AMSET without the carriers' screening of phonons (r²SCAN's bands fitted to HSE06's, with spin-orbit coupling) run on BiAl2Se4 [P4/nnc] finished: n-type carrier mobility at 900 K computed with AMSET = 1 cm2/V·s, (S²σ)_max (n-type, T = 900 K, AMSET) = 1.1 μW/(cm K²), AMSET thermopower at n = 10¹⁹ cm⁻³ and T = 900 K = -517 uV/K, zT_max (n-type, 900 K, assumed κ_lat) = 0.10, electron mobility μ_e at 900 K along the second-highest-mobility axis (AMSET) = 1 cm2/V·s, polar optical phonon scattering rate of electrons in the pure crystal at 900 K = 664.5 per ps